Simulation summary

Within rVV10, HgSnS2 in P63mc is found to have a cell volume (Z = 2) of 219.2 Å³.

Within PBE+D3(BJ), CdPbSeTe in Pmm2, orthorhombic is found to have a volume of the conventional unit cell of 150.2 Å³ and a number of formula units Z of 1.